Crystal & Space group & Functional & Result \\
\hline
Fe$_{2}$MnV & F-43m, #216 & r²SCAN & volume 12.3 Å³/atom \\
BaNiNpSe3 & Cmcm & r2SCAN+rVV10 & field gradient Vzz (Ba) -2.22 ×10²¹ V/m²; field gradient's asymmetry (Ba) 0.91; quadrupole coupling size (Ba) 12.7 MHz; highest NQR line (Ba) 7.16 MHz; field gradient Vzz (Ni) -3.33 ×10²¹ V/m²; field gradient's asymmetry (Ni) 0.84 \\